Simulation summary

## Sc₂AsPSe₈ (P1)
rVV10 results
volume of the conventional unit cell (12 atoms): 312.5 Å³

## ilmenite MgSnO₃
vdW-DF3-opt2 results
cell volume V (hexagonal axes): 343.2 Å³
number of formula units Z: 6

## Mo₃N₂ (R3̄m)
rev-vdW-DF2 results
conventional cell volume (hexagonal axes, 15 atoms): 168.2 Å³
volume per atom: 11.21 Å³

## ScRhCuSi₂ (F222)
DFT (r2SCAN) results
cell volume V: 298.8 Å³
number of formula units Z: 4

## Rb₂HfF₆ (P3̄m1)
DFT-PBE results
unit-cell volume (Z = 1): 167.8 Å³
volume per atom: 18.64 Å³

## Ag2MgTeSe4 (Imma)
DFT (r2SCAN) results
cell volume V (Z = 4): 717.8 Å³

## V₆MnCo (Pm3̄)
BEEF-vdW results
cell volume (Z = 1): 101.3 Å³

## WPd₃ (I4/mmm)
DFT (r2SCAN) results
unit cell volume: 118.2 Å³
number of atoms in the cell: 8

## Pb₂Sn₂Se₃Te (Amm2)
r²SCAN+rVV10 results
cell volume: 457.9 Å³
number of formula units Z: 2
volume per atom: 28.62 Å³

## AgCu (P4/mmm)
EAM (force field) results
volume of the conventional unit cell (Z = 1): 29.26 Å³

## Cs₂GeCl₅Br (I4mm)
DFT-PBEsol results
cell volume V (18 atoms): 539.6 Å³

## Mg₃Cu₄Ga (I4/mmm)
PET-OMat-S (machine-learned potential) results
volume of the unit cell: 237.0 Å³
number of atoms in the cell: 16
volume per atom: 14.82 Å³

## K2ZrI6 (R-3)
r²SCAN+rVV10 results
unit cell volume (hexagonal axes, Z = 3): 1108 Å³

## Na2NiRh3F12 (R-3m)
r²SCAN+U results
unit cell volume (hexagonal axes): 857.5 Å³
number of formula units Z: 3

## HgZn₁₆Be₁₅Se₃₂ (I4̄)
B3LYP results
volume of the conventional unit cell: 2691 Å³
number of formula units Z: 2
volume per atom: 21.02 Å³

## V2Mo3 (R-3m)
r²SCAN+SOC results
conventional cell volume (hexagonal axes, Z = 3): 219.2 Å³

## La2CrO6 (I-42m)
PET-OMat-S (machine-learned potential) results
unit cell volume: 288.2 Å³
number of atoms in the cell: 18

## rock-salt HfC (Fm3̄m)
PET-OMAD-S (machine-learned potential) results
cell volume (Z = 4): 97.99 Å³
volume per atom: 12.25 Å³

## Ba₂Sr₂MoRuO₈ (Amm2)
DFT-PBE results
unit-cell volume (Z = 2): 416.0 Å³

## CaZnO₂ (P3m1)
DFT-PBE results
volume of the unit cell (Z = 1): 60.53 Å³
volume per atom: 15.13 Å³

## HfNiSi (F-43m)
DFT (LDA) results
unit cell volume (12 atoms): 183.0 Å³
volume per atom: 15.25 Å³

## BaCaMn₂O₅ (P4/mmm)
PET-OMat-S (machine-learned potential) results
remark: not the ground state
conventional cell volume: 119.1 Å³
number of atoms in the cell: 9

## InBP₂ (P3m1)
DFT-PBEsol results
unit cell volume: 141.7 Å³
number of atoms in the cell: 8

## ZnAl2 (P-3m1)
DFT (r2SCAN) results
unit cell volume: 46.56 Å³
number of atoms in the cell: 3

## LaOI (P4/nmm)
optB86b-vdW results
volume of the conventional unit cell (Z = 2): 156.2 Å³

## Ge2Si (I41/amd)
MS2 results
volume of the unit cell (Z = 4): 262.0 Å³

## FeBe₂ (Fd3̄m)
DFT (r2SCAN) results
cell volume: 207.8 Å³
number of formula units Z: 8

## Ni₂In₅ (C2/m)
hybrid DFT (HSE06) results
volume of the unit cell: 288.4 Å³
number of atoms in the cell: 14
volume per atom: 20.60 Å³

## Tl₂MnVF₇ (Imma)
PBE+U results
unit cell volume: 748.0 Å³
number of atoms in the cell: 44

## Mg₃SbP (P6₃cm)
HSE06+D3 results
unit cell volume (Z = 6): 723.6 Å³
volume per atom: 24.12 Å³

## HfZr₃O₈ (P4̄m2)
DFT-PBE results
conventional cell volume: 136.9 Å³
number of formula units Z: 1

## WAl (P4/nmm)
DFT (LDA) results
unit cell volume (Z = 2): 59.97 Å³